First-principles data

According to Stillinger-Weber (force field), Cd₂STe (space group Cm) has a cell volume (32 atoms) of 931.9 Å³.
At the r2SCAN level, B2 ZnY shows a cell volume (2 atoms) of 45.32 Å³.
At the PBEsol level, Sr2ZrRuO6 (space group I4/m) shows a cell volume (20 atoms) of 256.5 Å³.
According to PBE0, ScGa2AlO6 (space group Pna21) has a cell volume of 422.8 Å³, a number of formula units Z of 4 and a volume per atom of 10.57 Å³.
At the HSE06 level, niobium dioxide (space group Pa-3) shows a cell volume (12 atoms) of 127.1 Å³.
At the PBEsol level, Ba4GaFeSe2 (space group Pm) shows a cell volume (8 atoms) of 282.1 Å³.
At the SCAN+rVV10 level, AuS2Cl (space group C2221) shows a cell volume (16 atoms) of 383.2 Å³.
At the vdW-DF-cx level, AlPtSr (space group P-62m) shows a cell volume (9 atoms) of 192.8 Å³.
According to r2SCAN, InGaN2 (space group I-42d) has a cell volume of 213.1 Å³ and a number of formula units Z of 4.
According to r2SCAN, In₄Pd₂Na (space group P4/mmm) has a cell volume (Z = 1) of 143.8 Å³ and a volume per atom of 20.54 Å³.
At the GAM level, NaCl-type gallium phosphide shows a cell volume (8 atoms) of 136.7 Å³.
According to PBEsol, CrW₂Ta₂Zr (space group C2/m) has a cell volume (Z = 2) of 202.5 Å³.
At the r2SCAN level, Be₃Co₄ (space group R-3) shows a cell volume (hexagonal axes) of 376.3 Å³ and a number of atoms in the cell of 42.
According to PBE0, Pd3P2S8 (space group P-3m1) has a cell volume (Z = 1) of 333.6 Å³ and a volume per atom of 25.66 Å³.
According to r²SCAN+U, KTi(SO₄)₂·H₂O (space group P2₁/m) has a cell volume (Z = 2) of 360.6 Å³.
At the TM level, In₄NAs₃ (space group R3m) shows a cell volume (hexagonal axes) of 592.4 Å³, a number of formula units Z of 3 and a volume per atom of 24.68 Å³.
According to PBEsol, Mo₂RuSi₆ (space group P-3m1) has a cell volume (9 atoms) of 136.4 Å³.
According to optB88-vdW, YReIr2Si2 (space group Cmmm) has a cell volume of 200.7 Å³ and a number of atoms in the cell of 12.
According to PET-OMAD-S (machine-learned potential), V₃Nb (space group Fm-3m) has a cell volume of 225.5 Å³, a number of formula units Z of 4 and a volume per atom of 14.09 Å³.
According to r2SCAN, Pt₂ScSi₂ (space group C2/m) has a cell volume of 164.9 Å³ and a number of atoms in the cell of 10.
At the MS1 level, CdSc3N (space group Pm-3m) shows a cell volume of 89.83 Å³ and a number of formula units Z of 1.
At the PBE level, Sc3InAl2N6 (space group P4mm) shows a cell volume (12 atoms) of 131.0 Å³ and a volume per atom of 10.91 Å³.
At the rev-vdW-DF2 level, CsCl-type cobalt aluminide shows a cell volume of 22.81 Å³ and a number of formula units Z of 1.
At the PET-OMat-S (machine-learned potential) level, Cd₂RuLi (space group Fm-3m) shows a cell volume of 274.1 Å³, a number of atoms in the cell of 16 and a volume per atom of 17.13 Å³.